Simulation summary

AgMo$_{3}$O$_{16}$P$_{3}$ (P$\bar{1}$, No. 2); r2SCAN+U; Neel temperature: 3.3 K; magnetic ordering temperature in the mean-field approximation: 16 K; Curie-Weiss temperature θ$_{CW}$: -12 K
PdSrGeO$_{5}$ (C2/c, No. 15); r2SCAN meta-GGA; c-axis hole effective mass: 0.84 m_e; hole eff. mass (b direction): 10 m_e; effective mass of holes normal to the (100) plane: 21 m_e
molybdenum ditelluride (R3m, No. 160), temperature: 900, bands: hse06, doping: 21; Boltzmann transport at a constant relaxation time (r2SCAN's bands fitted to HSE06's, with spin-orbit coupling); CRTA Seebeck coefficient α at an n-type doping level of 10²¹ cm⁻³ and 900 K: -129 μV K⁻¹; electron conductivity effective mass at n = 10²¹ cm⁻³ and 900 K: 0.63 m_e; Fermi surface complexity factor at an electron concentration of 10²¹ cm⁻³ and 900 K: 4.2; (S²σ)_max for electron doping (CRTA, τ = 10 fs, T = 900 K): 74.6 μW/(cm K²); (S²σ)_max for electron doping along the highest-PF axis (CRTA, τ = 10 fs, T = 900 K): 94.5 μW/(cm K²); peak σS² along the most favorable axis relative to σS² along the least favorable axis at equal n-type doping (900 K): 1.5
NbS4I (C2/c); r2SCAN+rVV10; N(E$_{F}$): 0.071 per eV per atom
AlPdLa (Pbcm, No. 57); r2SCAN meta-GGA; bare plasma frequency ω$_{pl}$: 2.93 eV; square root of the mean-square Fermi velocity: 3.08 ×10⁵ m/s; figure of merit ρ$_{0λ}$: 19.2 ×10⁻¹⁶ Ω m²; min. plasma freq.: 2.52 eV; maximum Drude plasma frequency: 3.34 eV; resistivity–mean free path product along the best axis: 15.1 ×10⁻¹⁶ Ω m²
PrY<sub>3</sub>S<sub>6</sub> (P2<sub>1</sub>/m, monoclinic); r2SCAN meta-GGA; Fröhlich α (electrons): 1.55; binding energy of the electron polaron: 62 meV; e⁻ polaron eff. mass: 1.0 m_e; Fröhlich α (holes): 1.65; hole polaron binding energy: 66 meV; hole-polaron mass m$_{pol}$: 1.1 m_e
Os$_{6}$Ba$_{4}$O$_{18}$Cl (I23, No. 197); r2SCAN meta-GGA; logarithmic derivative of the magnetic moment with respect to volume: 2.01; B: 129 GPa
TlWOBr$_{4}$ (C2/m, No. 12), (100)-plane biaxial strain: +0.8%; r2SCAN+rVV10; wavenumber of the lowest-lying optical phonon at the Brillouin zone centre (negative if imaginary): -72.03 cm-1
NaCl-type tin telluride; RPBE; cell length a: 6.486 Å [expt.: a = 6.313 Å (fcc, 298 K)]
Au$_{2}$Ba$_{5}$ (C2/c, No. 15); r2SCAN meta-GGA; cell volume per atom: 46 A^3/atom
Ba2Ag2CoO2Se2 (I4/mmm), (100) surface, 8.1 Å film; GGA-PBEsol; magnetic moment: 0.3 μB/atom
ScCa$_{2}$LiSe$_{4}$ (P2/m, No. 10); r2SCAN meta-GGA; closest Sc–Se contact distance: 2.71 Å; closest Li–Se contact distance: 2.76 Å; closest Ca–Se contact distance: 2.89 Å
BaMnSi3O9 (P-6c2); HSE06 hybrid DFT; theoretical band gap E$_{g}$: 4.1 eV
In$_{2}$Y$_{2}$S (R$\bar{3}$m, No. 166), (0001)-plane biaxial strain: +2%; OFR2; theoretical band gap E$_{g}$: 0.0 eV
Cd$_{2}$CaCl$_{6}$ (R3, No. 146); r2SCAN+rVV10; cell volume per atom: 26 A^3/atom
BiCoTi (F$\bar{4}$3m, No. 216); DFT-LDA; direction-averaged hole mass m$_{h}$ (harmonic mean): 0.668 m_e; Voigt–Reuss–Hill shear modulus: 61.48 GPa; E$_{VRH}$: 162.1 GPa; elastic stiffness constant C$_{11}$: 263.4 GPa; elastic stiffness constant C$_{12}$: 91.00 GPa
In$_{3}$Ni$_{12}$Ta (P4/mmm, No. 123); r2SCAN meta-GGA; n(In 5p) per atom summed over filled states: 2.5; occupied In 5p band center relative to the Fermi level: -4.04 eV
TiCuAuZn (F-43m); r2SCAN meta-GGA; cell volume per atom: 15 A^3/atom
La5Pd5Ag2 (C2/m); r2SCAN meta-GGA; optical dielectric constant (real part, 633 nm): -0.90; ε$_{2}$ at 633 nm: 14
C30H34P2S2 (P1); HSE06 hybrid DFT; theoretical band gap E$_{g}$: 2.7 eV
VNiB2 (Pnma); r2SCAN meta-GGA; 450 nm reflectance: 47 %; 550 nm reflectance: 52 %; 633 nm reflectance: 52 %; 650 nm reflectance: 54 %
Cd$_{2}$HgK$_{2}$Te$_{4}$ (Ibam, No. 72), neutral cadmium monovacancy; r2SCAN meta-GGA; total magnetic moment change ΔM upon vacancy formation: 0.00 μ_B
Sc3HfN4 (Cmmm); HSE06 hybrid DFT (remark: without LO-TO splitting); highest phonon wavenumber at q = 0 (without LO–TO splitting): 649 cm-1
Hf2AgIn3 (P4/mmm); r2SCAN meta-GGA; volume-normalised absorption cross-section of a small spherical particle in water over 400–700 nm: 11 μm²/μm³; volume-normalised absorption cross-section of a small spherical particle in water over 700–1350 nm: 5.1 μm²/μm³